Calculated properties

the study of a defect (r²SCAN+rVV10, against HSE06's band edges) run on CuAu-ordered InAlAs2 [No. 115], Be incorporated on the In sublattice finished: defect formation energy at mid-gap under the most favorable growth conditions = 0.08 eV
the study of a defect (r²SCAN+rVV10, against HSE06's band edges) run on Al2BiP [No. 122], F interstitial defect finished: defect formation energy at mid-gap under the most favorable growth conditions = 1.41 eV, interstitial E_f at EF = Eg/2 (elemental chemical potential) = -3.80 eV
the study of a defect (r²SCAN+rVV10, against HSE06's band edges) run on Al2GeTe [No. 122], Bi incorporated on the Te sublattice finished: defect formation energy at mid-gap under the most favorable growth conditions = 0.45 eV
the study of a defect (r²SCAN, against HSE06's band edges) run on BeTe [No. 136], H interstitial defect finished: defect formation energy at mid-gap under the most favorable growth conditions = 1.49 eV
the study of a defect (r²SCAN, against HSE06's band edges) run on tetragonal YOF, vanadium incorporated on the Y sublattice finished: defect formation energy at mid-gap under the most favorable growth conditions = 1.50 eV
the study of a defect (r²SCAN, against HSE06's band edges) run on Cd2BeO3 [Cmc21], N on O's site finished: defect formation energy at mid-gap under the most favorable growth conditions = 3.30 eV
the study of a defect (r²SCAN, against HSE06's band edges) run on wollastonite (CaSiO3) [No. 2], H interstitial defect finished: defect formation energy at mid-gap under the most favorable growth conditions = 1.07 eV
the study of a defect (r²SCAN, against HSE06's band edges) run on CuHg2BSe4 [No. 82], Al interstitial defect finished: defect formation energy at mid-gap under the most favorable growth conditions = 2.09 eV, interstitial E_f at EF = Eg/2 (elemental chemical potential) = -0.18 eV
the study of a defect (r²SCAN, against HSE06's band edges, with one trapped carrier's self-interaction removed) run on MgSiO3 [Pbcn], Li on Mg's site finished: defect formation energy at mid-gap under the most favorable growth conditions = -0.11 eV
the study of a defect (r²SCAN, against HSE06's band edges) run on Bi2Mo3O12 [No. 14], N interstitial defect finished: defect formation energy at mid-gap under the most favorable growth conditions = 3.96 eV, interstitial E_f at EF = Eg/2 (elemental chemical potential) = 2.93 eV
the study of a defect (r²SCAN+rVV10, against HSE06's band edges) run on W3MoSe8 [No. 187], vanadium incorporated on the Mo sublattice finished: defect formation energy at mid-gap under the most favorable growth conditions = -0.24 eV
the study of a defect (r²SCAN+rVV10, against HSE06's band edges) run on sulphotsumoite (Bi3Te2S), Ni interstitial defect finished: defect formation energy at mid-gap under the most favorable growth conditions = 0.53 eV, interstitial E_f at EF = Eg/2 (elemental chemical potential) = 0.25 eV